Computed values

Calculations on RbYbZrF7 [Cmcm, orthorhombic] with r²SCAN + spin-orbit coupling yield a spin splitting of the valence band of 0.00 meV, a coefficient α of the SOC-induced valence-band spin splitting of 0.00 eV Å, a conduction-electron spin splitting of 0.00 meV and a CB spin-splitting coefficient α of 0.00 eV Å. With r²SCAN, we obtain for Y2CuAu3Ge4 [P-4m2] an unscreened Drude plasma frequency ħω_p of 3.69 eV, a minimum unscreened ħω_p over polarizations of 2.16 eV, a lowest bulk plasmon energy of 14.84 eV, an opaque-surface solar absorptance α_sol of 42 %, a daylight transmittance of a 10 nm film of 21 % and a hyperbolic window width of 0.00 eV. Calculations on wurtzite-derived zinc silicon nitride (+3.6% shear strain between [001] and [100]) with HSE yield a calculated Eg (direct) of 5.126 eV. With r²SCAN+rVV10, we obtain for C6H12CuN2O4 [P21/c] a m*_DOS (electrons) of 19 m0, a NC (300 K) of 2.1e+21 cm⁻³, an energy difference from the first conduction band to the next with the same spin of 2.45 eV, a mh* of 15 m0, a m*_DOS,h of 13 m0 and an effective density of states at the valence band edge at 300 K of 1.2e+21 cm⁻³. With PBEsol+DMFT, we obtain for Ti3InN [Pm-3m, cubic] a max. long-lived d moment (PM state) of 0.270 Bohr magnetons, a largest instantaneous d-shell magnetic moment of 1.624 Bohr magnetons and a quasiparticle mass enhancement 1/Z of 1.345. Calculations on GaTaO4 [Pbcn] with r²SCAN shifted to the HSE06 gap yield a direct absorption onset at α = 1 μm⁻¹ of 5.11 eV, a calculated excess of the optical onset over the energy gap of 0.45 eV, a direct absorption onset at α = 10 μm⁻¹ of 5.36 eV, an α_direct at λ = 589 nm of 0.00 per μm and a photovoltaic efficiency limit of a 0.5 μm film from direct optical transitions of 0.0 %. Calculations on Ta3Ti3WIr5 [Cmm2] (1 + 1 superlattice) with DFT-LDA yield a density of states within about 0.4 eV of the Fermi energy of 0.689 states/eV per atom. With Boltzmann equation in PET-MAD, on a structure that the potential relaxed and DFT didn't, we obtain for CdGa2SiSb4 [I-42m] (temperature: 300) a relative weight of the Wigner coherence term in κ_lat at 300 K (BTE with an ML interatomic potential) of 0.70 %, a relative contribution of four-phonon processes to the scattering of heat-carrying modes at 300 K, from the Boltzmann transport equation with a machine-learned potential of 13.5 %, a MLIP-BTE mean free path Λ50 at 50% thermal conductivity accumulation at 300 K of 365.3 nm, a κL along a at 300 K (MLIP, BTE) of 13.48 W/mK, a MLIP-based phonon thermal conductivity in the b direction at 300 K from Boltzmann transport theory of 13.48 W/mK and a c-axis lattice thermal conductivity at 300 K from the Boltzmann transport equation with a machine-learned potential of 12.98 W/mK. Calculations on amorphous Si3C7 (density 2.826 g/cm³) with r²SCAN+rVV10 (remark: a learned potential made the glass) yield an E-modulus of 320.814 GPa, a mean bond distance of 1.773 Å, a formation energy relative to the pure elements of 0.495 eV atom⁻¹ and a pressure (−Tr(σ)/3) of -1.762 GPa. Calculations on Dy6FeSb2 [P-62m, hexagonal] with r²SCAN+rVV10 yield a mean imaginary part of the interband dielectric function from 800 to 2500 nm of 30. With r²SCAN+U, we obtain for Li3Co3MnO8 [C2/m, monoclinic] a first-neighbor distance r(Co–O) of 1.89 Å, a first-neighbor distance r(Mn–O) of 1.90 Å and a first-neighbor distance r(Li–O) of 2.08 Å. Calculations on La2AgSn2(010) surface [C2/m, monoclinic] (terminated by La2AgSn2 over La2AgSn2) with r²SCAN yield a surface energy of 1.09 J m⁻². With optB88-vdW, we obtain for Hg5Cu3 [P4/mmm] a density of states within about 0.2 eV of the Fermi energy of 0.354 states/eV per atom. Calculations on I4/mmm KrF2(112) on P3221 SiO2(01-11), fit 2 with r²SCAN+rVV10 yield a shortest interatomic distance across the interface of 1.57 Å. With r²SCAN+rVV10, we obtain for NaSnN [P6_3mc, hexagonal] a magnetic moment per atom of 0.00 μB per atom. With r²SCAN, we obtain for Cu3NbSeS3 [R3m, rhombohedral] an electron band mass of 1.20 m0. Calculations on La6CoZnIn2 [R-3] with r²SCAN yield a highest spin moment in any atom-centred sphere of 1.60 Bohr magnetons. With r²SCAN, we obtain for BaMg2In2N4 [P3m1, trigonal] a magnetic moment per atom of 0.00 μB per atom. With r²SCAN, we obtain for C15 ZrCo2 [Fd-3m] a plasma frequency of 3.21 eV, an rms band velocity at the Fermi level of 2.99 ×10⁵ m/s, a product of resistivity and mean free path of 15.6 ×10⁻¹⁶ Ω m² and a transport spin polarization of 50 %. Calculations on Ca2(BO3)Cl [P2_1/c, monoclinic] with r²SCAN yield a root-mean-square displacement of calcium atoms along a at 298 K of 0.089 Å, a Ca rms displacement from equilibrium along b, ⟨u_b²⟩^(1/2), at 298 K of 0.086 Å, a root mean square atomic displacement (Ca, ∥ c, 298 K) of 0.085 Å, a root-mean-square displacement of boron atoms along a at 298 K of 0.090 Å, a B rms displacement from equilibrium along b, ⟨u_b²⟩^(1/2), at 298 K of 0.077 Å and a root mean square atomic displacement (B, ∥ c, 298 K) of 0.082 Å. With r²SCAN, we obtain for LaIrAuAl5 [Imm2, orthorhombic] a mean imaginary part of the interband dielectric function from 800 to 2500 nm of 31. With r²SCAN, we obtain for HfTiRuIr [F-43m] a magnetisation μ0M of 0.092 T and a spin polarization at the Fermi level of 51 %. Calculations on AgBiGe2O6 [C2/c, monoclinic] with HSE yield a calculated Eg (direct) of 3.90 eV, a calculated band gap in the presence of spin-orbit coupling of 3.40 eV and a calculated direct band gap with SOC of 3.56 eV. Calculations on Cs2PbF5 [Immm, orthorhombic] with r²SCAN yield a n(Cs 5p) per atom summed over filled states of 5.9, a normalized first moment of the occupied Cs 5p projected density of states about EF of -7.18 eV, a n(Pb 6s) per atom summed over filled states of 1.4, a normalized first moment of the occupied Pb 6s projected density of states about EF of -6.07 eV, a n(Pb 6p) per atom summed over filled states of 0.7 and a normalized first moment of the occupied Pb 6p projected density of states about EF of -4.77 eV.